{"formula": "La2ScAlO6", "sg": "Fm-3m, #225", "xc": "LAK", "volume of the conventional unit cell [Å³]": 491.6, "number of formula units Z": 4}